| Compound | Space group | Theory | Unit-cell volume [Å³] | Number of atoms in the cell |
|---|---|---|---|---|
| orthorhombic Ta$_{6}$MoRh | Cmmm, No. 65 | DFT-LDA | 260.5 | 16 |